First-principles data

| formula | symmetry | functional | electron mobility at 900 K (AMSET) [cm2/V·s] | AMSET-calculated power factor (PF) at 900 K, maximised over electron concentration [μW/(cm K²)] | S (AMSET, ne = 10¹⁹ cm⁻³, T = 900 K) [μV/K] | maximum n-type thermoelectric figure of merit at 900 K for an assumed κL | electron mobility μe at 900 K along the second-highest-mobility axis (AMSET) [cm2/V·s] | electron POP scattering rate at 900 K (undoped crystal) [per ps] |
|---|---|---|---|---|---|---|---|---|
| ordered Mg0.75Hg0.25Se | P-43m, No. 215 | AMSET without the carriers' screening of phonons (r2SCAN's bands fitted to HSE06's, with spin-orbit coupling) | 36 | 3.4 | -229 | 0.24 | 36 | 234.5 |